At the r2SCAN meta-GGA level, tetragonal Mo$_4$Ir$_3$Rh in I4/mmm shows a cell volume (Z = 2) of 235.0 Å³.

At the GGA-PBEsol level, rhombohedral SrBaSSe in R3m shows a cell volume (hexagonal axes) of 369.0 Å³ and a number of formula units Z of 3.

According to r²SCAN+U, triclinic Cs$_3$MnO$_3$ in P-1 has a unit cell volume of 331.8 Å³ and a number of atoms in the cell of 14.

At the PBE+U level, orthorhombic In$_3$Mn$_2$CoO$_9$ in Cmc2$_1$ shows a unit cell volume of 713.4 Å³ and a number of atoms in the cell of 60.

According to OFR2, V2C in Pnma has a cell volume of 128.6 Å³, a number of formula units Z of 4 and a volume per atom of 10.71 Å³.

At the r2SCAN meta-GGA level, tetragonal NiAlGe in I4/mmm shows a unit cell volume of 178.6 Å³ and a number of atoms in the cell of 12.

According to OFR2, orthorhombic Mo$_2$PtAu in Cmmm has a cell volume V (Z = 2) of 123.6 Å³.

At the r²SCAN+rVV10 level, monoclinic Sc$_4$CBr$_4$Cl in C2/m shows a unit cell volume (20 atoms) of 430.0 Å³.